Calculated properties

Q: What does DFT (r2SCAN) give for LaPd2SbP in P4/nmm?
A: The E_f is -1.04 eV atom⁻¹.

Q: What does DFT (r2SCAN) give for Cu3Pd13S7 in R3m?
A: The E_f is -0.33 eV atom⁻¹.

Q: What does DFT-PBEsol give for Cd7STe6 in R-3m?
A: The E_f is -0.28 eV atom⁻¹.

Q: What does DFT (r2SCAN) give for La6FeSn2 in Fm-3m?
A: The E_f is -0.47 eV atom⁻¹.

Q: What does RPA@r2SCAN give for MoPd in Pmma (remark: doubtful: it includes the strain energy of another functional's geometry)?
A: The E_f is -0.06 eV atom⁻¹.

Q: What does DFT-PBEsol give for MgNb2O5 in Cmcm?
A: The E_f is -2.61 eV atom⁻¹.

Q: What does r2SCAN+rVV10 give for Cu4Hg2SiGeS8 in Pm?
A: The E_f is -0.49 eV atom⁻¹.

Q: What does DFT (r2SCAN) give for Zr8C5O4 in Immm?
A: The E_f is -1.95 eV atom⁻¹.